First-principles data

Calculations on trigonal Pt<sub>2</sub>NiAuAl<sub>6</sub> [P3m1] with HSE06 yield a cell volume V (Z = 1) of 156.4 Å³.